| compound | symmetry | method | remark | result |
|---|---|---|---|---|
| Ni3PtAg5 | Imm2, no. 44 | r2SCAN | another spin order may be lower | magnetic moment 2.08 μB per formula unit |
| WVS2Se2 | P-6m2 | PBE | - | magnetic moment per formula unit 0.89 μB |
| Mo3PtSe8 | R-3, no. 148 | r2SCAN | another spin order may be lower | total magnetic moment 4.19 μB per formula unit |
| SrHf2CoP4 | P3m1, no. 156 | r2SCAN | the magnetic order is undecided | total magnetic moment 0.46 μB per formula unit |
| CoNiAg2 | P-6m2 | r2SCAN | another spin order may be lower | net magnetisation per formula unit 2.26 μB |
| V3S2Te4 | P3m1, no. 156 | rev-vdW-DF2 | another spin order may be lower | net magnetisation per formula unit 2.08 μB |
| Cr2VS4 | C2/m, no. 12 | r2SCAN | - | magnetic moment 0.00 μB per formula unit |
| K3CuC4 | Pbam, no. 55 | r2SCAN | - | net moment per formula unit 0.00 μB |
| Cd14SnSe16 | Cmm2, no. 35 | r²SCAN+rVV10 | - | total magnetic moment 0.00 μB/formula unit |
| RbInSiO4 | Pna21, no. 33 | r²SCAN+rVV10 | - | magnetic moment per formula unit 0.00 μB |
| ScV2O6 | Cm, no. 8 | r²SCAN+U+rVV10 | the magnetic order is undecided | total spin moment 1.00 μB/formula unit |
| Hf2Zr2AuC3 | P63/mmc, no. 194 | r2SCAN | - | magnetic moment per formula unit 0.00 μB |
| Hf2TaAlC2 | P63/mmc, no. 194 | r2SCAN | - | magnetic moment 0.00 μB/formula unit |
| Ba3Al | Pnma, no. 62 | r2SCAN | - | magnetic moment 0.99 μB per formula unit |
| CaLaFeTaO6 | Pc | r²SCAN+U | - | magnetic moment 0.00 μB per formula unit |
| Co4RuNi | P-6m2 | PBEsol | another spin order may be lower | total spin moment 6.46 μB per formula unit |
| Pb2Se3 | C2/m, no. 12 | optB86b-vdW | - | total spin moment 0.00 μB/formula unit |
| RbAuBi2 | P2/m | r²SCAN+rVV10 | - | net magnetic moment 0.00 μB per formula unit |
| Nb4CoGe | P4/mcc, no. 124 | r2SCAN | - | net moment per formula unit 0.00 μB |
| MgTi2Au3 | P4/mmm, no. 123 | LDA+SOC | - | net magnetic moment 0.00 μB per formula unit |
| NaSiBO4 | Cc | r2SCAN | - | net magnetic moment 0.00 μB per formula unit |
| Ba4CoRe2O12 | R-3m, no. 166 | r²SCAN+U | the magnetic order is undecided | net magnetisation per formula unit 3.00 μB |
| Th4ZnGa3 | Amm2, no. 38 | r2SCAN | the magnetic order is undecided | total magnetic moment 0.00 μB per formula unit |
| MgV(CO3)2 | R-3, no. 148 | r²SCAN+U | - | magnetic moment 0.00 μB per formula unit |